compound	space group	case	method	surface energy per unit area [J m-2]
CuTi5S10	P-1	(01-1) face	DFT-r2SCAN	0.20
FeMo3S4	P-1	(100) surface, ending in Fe over S	DFT-r2SCAN	0.40